DFT results

tetragonal B2CaCo2 [No. 139] by r2SCAN -> abs. cross section per particle volume (small sphere in water, 400–700 nm) 18 μm²/μm³, abs. cross section per particle volume (small sphere in water, 700–1350 nm) 8.8 μm²/μm³
SrCaSn2P2 [P4mm] by r2SCAN+rVV10 -> abs. cross section per particle volume (small sphere in water, 400–700 nm) 21 μm²/μm³, abs. cross section per particle volume (small sphere in water, 700–1350 nm) 11 μm²/μm³